Computed values

Calculations on interstitial nitrogen next to a sulfur dopant on an oxygen site in baddeleyite-type HfO<sub>2</sub> with HSE06 (remark: S_O–N_i(0) can rearrange into a lower defect; S_O–N_i(-1) can rearrange into a lower defect; S_O–N_i can rearrange into a lower defect; a level of S_O–N_i may be missing) yield a metastable (0/-1) charge transition level above the VBM of 2.83 eV and a metastable (0/-1) charge transition level below the CBM of 2.86 eV.
With r2SCAN, with a whole hole, we obtain for NF<sub>3</sub>·3HF (R-3, #148) (element: N, hole: whole) a first inflection point of the N K-edge with a full core hole of 405.6 eV, a position of the lowest-energy peak in the nitrogen K-edge X-ray absorption spectrum calculated with a full 1s core hole of 405.9 eV, a cross-section σ at the first nitrogen K-edge NEXAFS peak with a full 1s hole of 27.408 Mb and a N K-edge XAS energy at maximum intensity, E<sub>max</sub> (FCH) of 405.9 eV.
Calculations on the C 1s core level of Ni3C (R-3c) (reference: graphite, in space group 194) with r2SCAN yield a binding energy relative to the Fermi level of 283.53 eV, a core-level shift of -0.87 eV, an initial-state CLS of 0.44 eV and a screening correction to the initial-state core-level shift of -1.30 eV.
With spin-polarised G0W0 from HSE06 (with r2SCAN+U's spin-orbit coupling added), we obtain for the nickel gallium oxide NiGaO<sub>3</sub> (P-1, #2) a splitting between majority- and minority-spin CBMs (HSE06-based G0W0, SOC included) of 0.00 eV, a HSE06+G0W0 band gap with spin-orbit coupling of 2.52 eV and an energy of the lowest unoccupied d state above the CBM (G0W0 on HSE06, with SOC) of 0.00 eV.
With r2SCAN, we obtain for ordered Ga<sub>0.75</sub>Al<sub>0.25</sub>N (Cm, #8) a Fröhlich α for holes of 1.5 and a Fröhlich coupling constant α<sub>e</sub> of 0.51.
Calculations on the niobium silicide NbSi (Cmcm, #63) (on the lattice of ZrSi) with HSE06 yield a calculated energy band gap of 0.00 eV.
With r2SCAN, we obtain for the Ca-Ru-Al compound CaRu<sub>2</sub>Al<sub>9</sub> (P6/mmm, #191) a free-carrier plasma energy without interband screening of 2.84 eV, a lowest principal unscreened plasma frequency of 2.20 eV, a lowest bulk plasmon energy of 16.52 eV, an α<sub>s</sub> (opaque sample) of 47 %, a visible transmittance T<sub>vis</sub> at a film thickness of 10 nm of 13 % and a spectral extent of optical hyperbolicity of 0.00 eV.
Calculations on Ag<sub>2</sub>CuAsS<sub>4</sub> (I-4, #82) with PBEsol yield a V/N of 20.3 Å³/atom.
Calculations on the Mg-Mn-Rh compound MgMnRh<sub>2</sub> (Fm-3m, #225) (on the lattice of MgTaRh2) with PET-OMat-S (machine-learned potential) yield a G<sub>H</sub> of 41.65 GPa, a VRH Young's modulus of 107.1 GPa, a second-order elastic constant C<sub>11</sub> of 115.4 GPa, a second-order elastic constant C<sub>12</sub> of 67.51 GPa, a second-order elastic constant C<sub>44</sub> of 60.37 GPa and a polycrystalline Poisson's ratio ν (Hill average) of 0.286.
With r2SCAN, we obtain for the Fe-Ir compound Fe<sub>5</sub>Ir<sub>3</sub> (Cmmm, #65) an interband ε<sub>2</sub> at 3 eV of 21 and an interband ε<sub>2</sub> at 5 eV of 8.9.
Calculations on the barium lanthanum oxide BaLa<sub>2</sub>O<sub>2</sub> (I4/mmm, #139) with r2SCAN+rVV10 yield a plasma frequency ω<sub>p</sub> of 1.92 eV, a Fermi velocity v<sub>F</sub> (rms) of 3.07 ×10⁵ m/s, a ρ·λ of 44.1 ×10⁻¹⁶ Ω m², an ω<sub>p</sub>,min of 0.53 eV, a largest principal plasma frequency of 2.32 eV and a product of bulk resistivity and mean free path (ρ<sub>0λ</sub>) along the optimal axis of 30.7 ×10⁻¹⁶ Ω m².
Calculations on the bismuth indium oxide BiInO<sub>3</sub> (R3c, #161) (at 300 K) with r2SCAN yield a median mean free path of heat-carrying phonons of 40 nm, a median v<sub>g</sub> of heat-carrying phonons of 2.1 km/s and a median heat-carrier lifetime of 18 ps.